## ordered Mg0.5Zn0.5O (space group P3m1, No. 156)
RPBE results
conventional cell volume: 50.71 Å³
number of atoms in the cell: 4

## Nb2MoN3 (space group P-6m2, No. 187)
r²SCAN results
conventional cell volume (Z = 2): 125.5 Å³
volume per atom: 10.46 Å³